DFT results

rhombohedral Nb2Mo3 [No. 166], under 2 GPa by r2SCAN meta-GGA => ΔV/V -0.855 %
trigonal ordered Sn0.25Si0.25Ge0.5 [No. 156], under 1.5 GPa by r2SCAN meta-GGA => ΔV/V -2.162 %
tetragonal CoPt8 [No. 139], under 10 GPa by r2SCAN meta-GGA => ΔV/V -3.464 %
Sc2InO [R-3m], at 1.5 GPa by r2SCAN meta-GGA => ΔV/V -1.360 %